DFT results

Task: estimate the r2SCAN+rVV10 result for BaCu2ZrSe4 [C2/m, #12].
Answer: D_calc 5.96 g/cm³, ΔE vs. competing phases -6 meV per atom and E_coh 4.70 eV/atom

Q: What does phonons alone in r2SCAN, at 300 K give for LaSn [Cmcm, #63]?
A: The electron mean free path λ at room temperature (r2SCAN) is 4.7 nm.

Q: What does r2SCAN+rVV10, from the optical spectrum give for Li2SnBi [P4/mmm]?
A: The conduction-electron plasma energy is 8.53 eV.

Task: estimate the r²SCAN result for ScPtSn [P-62m, #189].
Answer: computed electronic band gap 0.00 eV